Formula  Symmetry  Theory  Result
FeLa3Mg  Pm-3m  PBEsol+DMFT  maximum long-time d-shell magnetic moment in the paramagnetic phase 0.277 μB; instantaneous d-shell moment (maximum over sites) 1.746 μB; mass enhancement factor 1.111
CdNaAsO4  Pnma  DFT-r2SCAN  convex hull distance ΔE_hull 0.0 meV per atom; cohesive energy (E_coh) 3.99 eV/atom; mass density 4.75 g cm⁻³